DFT results

crystal & functional & remark & result \\
\hline
KF(100) covered by TiN(100) & r²SCAN+rVV10 & this method failed a lab check: work of separation & ideal work of separation (W$_{sep}$) 0.354 J/m2 \\
Bi(01$\bar{1}$5) covered by Y$_{4}$C$_{5}$(010) & r²SCAN+rVV10 & - & ideal work of separation (W$_{sep}$) 1.46 J/m2; shortest interfacial contact distance 2.33 Å; Φ(Y$_{4}$C$_{5}$) − Φ(Bi) -0.87 eV \\
BaO(100) covered by NiB(110) & r²SCAN+rVV10 & this method failed a lab check: work of separation & ideal work of separation (W$_{sep}$) 1.58 J/m2 \\
BaF$_{2}$(111) covered by Zr$_{5}$Al$_{3}$C(0001) & r²SCAN+rVV10 & this method failed a lab check: work of separation & ideal work of separation (W$_{sep}$) 0.89 J/m2 \\
PtSe$_{2}$(0001) covered by CuTe(001) & r²SCAN+rVV10 & - & ideal work of separation (W$_{sep}$) 0.32 J/m2; shortest interfacial contact distance 3.62 Å; Φ(CuTe) − Φ(PtSe$_{2}$) -0.10 eV \\
tetragonal ZrO$_{2}$(001) covered by CuGaS$_{2}$(110), lattice match 2 & r²SCAN+rVV10 & - & ideal work of separation (W$_{sep}$) 0.974 J/m2; shortest interfacial contact distance 1.88 Å; dipole-induced potential shift at the interface 0.306 eV \\
FeP$_{2}$(010) covered by Pt$_{3}$Ge$_{2}$(001) & r²SCAN+rVV10 & this method failed a lab check: work of separation & ideal work of separation (W$_{sep}$) 1.83 J/m2 \\
SnF$_{3}$(110) covered by YAg(110) & r²SCAN+rVV10 & this method failed a lab check: work of separation & ideal work of separation (W$_{sep}$) 2.76 J/m2 \\
Th$_{3}$N$_{4}$(0001) covered by PrBr$_{3}$(10$\bar{1}$0) & r²SCAN+rVV10 & - & ideal work of separation (W$_{sep}$) 0.24 J/m2; shortest interfacial contact distance 3.08 Å; dipole-induced potential shift at the interface -0.16 eV \\
Ag(111) on Al-ended V2AlC(0001) (211 MAX structure) & r²SCAN+rVV10 & - & separation work 2.48 J/m2; work of adhesion (capped at twice the metal surface energy) 2.48 J/m2; contact angle (CA) 3 °; interlayer distance at the interface 2.29 Å \\
CaSe(100) covered by ErAuSn(100) & r²SCAN+rVV10 & - & ideal work of separation (W$_{sep}$) 0.652 J/m2; shortest interfacial contact distance 2.78 Å; dipole-induced potential shift at the interface 1.09 eV \\
BaNbO$_{3}$(100) covered by Sn(110) & r²SCAN+rVV10 & - & ideal work of separation (W$_{sep}$) 1.19 J/m2; shortest interfacial contact distance 3.39 Å; Φ(Sn) − Φ(BaNbO$_{3}$) 2.35 eV \\
P63/mmc La(0001) on Cmcm VB(111) & r²SCAN+rVV10 & - & ideal work of separation (W$_{sep}$) 3.13 J/m2; shortest interfacial contact distance 2.56 Å; Φ(La) − Φ(VB) -1.35 eV \\
SrPd$_{5}$(0001) covered by Pt(111) & r²SCAN+rVV10 & - & ideal work of separation (W$_{sep}$) 3.53 J/m2; shortest interfacial contact distance 2.72 Å; Φ(Pt) − Φ(SrPd$_{5}$) 0.626 eV \\
Rh(111) covered by TmAu(110) & r²SCAN+rVV10 & - & ideal work of separation (W$_{sep}$) 3.94 J/m2; shortest interfacial contact distance 2.48 Å; Φ(TmAu) − Φ(Rh) -1.57 eV \\
NbBO$_{4}$(110) covered by PbS(100) & r²SCAN+rVV10 & - & ideal work of separation (W$_{sep}$) 0.303 J/m2; shortest interfacial contact distance 2.84 Å; dipole-induced potential shift at the interface -1.17 eV \\
tetragonal HfO$_{2}$(001) covered by SrPd$_{2}$(100) & r²SCAN+rVV10 & this method failed a lab check: work of separation & ideal work of separation (W$_{sep}$) 1.24 J/m2 \\
Mo(110) coating on rhombohedral perovskite-type LaAlO$_{3}$(11$\bar{2}$0) & r²SCAN+rVV10 & this method failed a lab check: a work of adhesion's change between two substrates & separation work 1.91 J/m2; work of adhesion (capped at twice the metal surface energy) 1.91 J/m2; contact angle (CA) 116 ° \\
Pr$_{2}$O$_{2}$S(01$\bar{1}$1) covered by Ba$_{3}$Nb$_{2}$O$_{8}$(01$\bar{1}$2) & r²SCAN+rVV10 & - & ideal work of separation (W$_{sep}$) 0.80 J/m2; shortest interfacial contact distance 2.46 Å; dipole-induced potential shift at the interface -1.03 eV \\
AlInN$_{2}$(110) [wurtzite (10-10)] covered by BeO(10$\bar{1}$0) & r²SCAN+rVV10 & - & ideal work of separation (W$_{sep}$) 1.01 J/m2; shortest interfacial contact distance 1.74 Å; dipole-induced potential shift at the interface -0.315 eV \\
Fd-3m C(100) on Pmc21 AlGaN2(110) [wurtzite (10-10)] & r²SCAN+rVV10 & - & ideal work of separation (W$_{sep}$) 3.48 J/m2; shortest interfacial contact distance 1.52 Å; dipole-induced potential shift at the interface 1.45 eV \\
YF$_{3}$(010) covered by TiH$_{2}$(112) & r²SCAN+rVV10 & this method failed a lab check: work of separation & ideal work of separation (W$_{sep}$) 0.961 J/m2 \\
CaAgP(10$\bar{1}$0) covered by TiSi$_{2}$(010) (Cmcm) & r²SCAN+rVV10 & this method failed a lab check: work of separation & ideal work of separation (W$_{sep}$) 2.32 J/m2 \\
hexagonal CdS(10$\bar{1}$0) covered by CrI$_{3}$(0001) & r²SCAN+rVV10 & - & ideal work of separation (W$_{sep}$) 0.27 J/m2; shortest interfacial contact distance 3.46 Å; dipole-induced potential shift at the interface -0.55 eV \\